DFT results

amorphous Ga2O3, phosphorus-on-oxygen substitution / HSE (remark: this method failed its lab check; a learned potential made the glass) / CTL standard deviation across sites, (+1/0), relative to E_VBM: 0.49 eV / CTL standard deviation across sites, (0/-1), relative to E_VBM: 0.21 eV / CTL standard deviation across sites, (+1/-1), relative to E_VBM: 0.32 eV
amorphous SiO2, boron-on-silicon substitution / HSE (remark: this method failed its lab check; a learned potential made the glass; HSE06 spreads holes too much in silica) / CTL standard deviation across sites, (0/-1), relative to E_VBM: 0.44 eV
amorphous La2Si2O7, hydrogen-on-oxygen substitution / HSE (remark: this method failed its lab check; a learned potential made the glass) / CTL standard deviation across sites, (+1/0), relative to E_VBM: 0.37 eV / CTL standard deviation across sites, (0/-1), relative to E_VBM: 0.47 eV / CTL standard deviation across sites, (+1/-1), relative to E_VBM: 0.40 eV
amorphous Si3N4, Mg on Si's site / HSE (remark: this method failed its lab check in oxides; a learned potential made the glass) / CTL standard deviation across sites, (-1/-2), relative to E_VBM: 0.37 eV
amorphous GeO2, S on O's site / HSE (remark: this method failed its lab check; a learned potential made the glass) / CTL standard deviation across sites, (+2/+1), relative to E_VBM: 0.62 eV / CTL standard deviation across sites, (+1/0), relative to E_VBM: 0.30 eV / CTL standard deviation across sites, (+2/0), relative to E_VBM: 0.35 eV
amorphous Ta2O5, copper in an interstitial position / HSE (remark: this method failed its lab check; a learned potential made the glass; the carrier often lies away from the defect) / CTL standard deviation across sites, (+1/0), relative to E_VBM: 0.14 eV / CTL standard deviation across sites, (0/-1), relative to E_VBM: 0.22 eV / CTL standard deviation across sites, (+1/-1), relative to E_VBM: 0.12 eV
amorphous Al2SiO5, Cl on O's site / HSE (remark: this method failed its lab check; a learned potential made the glass; HSE06 spreads holes too much in silica; the carrier often lies away from the defect) / CTL standard deviation across sites, (+1/0), relative to E_VBM: 0.50 eV / CTL standard deviation across sites, (0/-1), relative to E_VBM: 1.16 eV / CTL standard deviation across sites, (+1/-1), relative to E_VBM: 0.66 eV
amorphous Zr2Al2O7, tungsten-on-zirconium substitution / HSE (remark: this method failed its lab check; a learned potential made the glass) / CTL standard deviation across sites, (+2/+1), relative to E_VBM: 0.10 eV / CTL standard deviation across sites, (+1/0), relative to E_VBM: 0.27 eV / CTL standard deviation across sites, (0/-1), relative to E_VBM: 0.51 eV
amorphous HfSiO4, vanadium-on-hafnium substitution / HSE (remark: this method failed its lab check; a learned potential made the glass) / CTL standard deviation across sites, (+1/0), relative to E_VBM: 0.43 eV / CTL standard deviation across sites, (0/-1), relative to E_VBM: 0.50 eV / CTL standard deviation across sites, (-1/-2), relative to E_VBM: 0.58 eV
amorphous HfO2, ytterbium-on-hafnium substitution / HSE (remark: this method failed its lab check; a learned potential made the glass) / CTL standard deviation across sites, (0/-1), relative to E_VBM: 0.10 eV / CTL standard deviation across sites, (-1/-2), relative to E_VBM: 0.35 eV
amorphous La2Hf2O7, chlorine-on-oxygen substitution / HSE (remark: this method failed its lab check; a learned potential made the glass; the carrier often lies away from the defect) / CTL standard deviation across sites, (+1/0), relative to E_VBM: 0.21 eV / CTL standard deviation across sites, (0/-1), relative to E_VBM: 0.27 eV / CTL standard deviation across sites, (+1/-1), relative to E_VBM: 0.14 eV
amorphous TeO2, zirconium-on-tellurium substitution / HSE (remark: this method failed its lab check; a learned potential made the glass; the carrier often lies away from the defect) / CTL standard deviation across sites, (+1/0), relative to E_VBM: 0.08 eV / CTL standard deviation across sites, (0/-1), relative to E_VBM: 0.25 eV
amorphous Si2N2O, ruthenium-on-silicon substitution / HSE (remark: this method failed its lab check in oxides; a learned potential made the glass; often metastable) / CTL standard deviation across sites, (+2/+1), relative to E_VBM: 0.40 eV
amorphous Al2HfO5, cobalt in an interstitial position / HSE (remark: this method failed its lab check; a learned potential made the glass) / CTL standard deviation across sites, (+3/+2), relative to E_VBM: 0.33 eV / CTL standard deviation across sites, (+2/+1), relative to E_VBM: 0.41 eV / CTL standard deviation across sites, (+1/0), relative to E_VBM: 0.49 eV
amorphous La2O3, interstitial H / HSE (remark: this method failed its lab check; a learned potential made the glass) / CTL standard deviation across sites, (+1/0), relative to E_VBM: 0.19 eV / CTL standard deviation across sites, (0/-1), relative to E_VBM: 0.39 eV / CTL standard deviation across sites, (+1/-1), relative to E_VBM: 0.14 eV
amorphous Nb2O5, interstitial Cu / HSE (remark: this method failed its lab check; a learned potential made the glass; the carrier often lies away from the defect) / CTL standard deviation across sites, (+1/0), relative to E_VBM: 0.14 eV / CTL standard deviation across sites, (+1/-1), relative to E_VBM: 0.19 eV
amorphous ZrO2, iron in an interstitial position / HSE (remark: this method failed its lab check; a learned potential made the glass) / CTL standard deviation across sites, (+3/+2), relative to E_VBM: 0.32 eV / CTL standard deviation across sites, (+2/+1), relative to E_VBM: 0.08 eV / CTL standard deviation across sites, (+1/0), relative to E_VBM: 0.09 eV
amorphous SrTiO3, interstitial C / HSE (remark: this method failed its lab check; a learned potential made the glass; often metastable) / CTL standard deviation across sites, (+1/-1), relative to E_VBM: 0.22 eV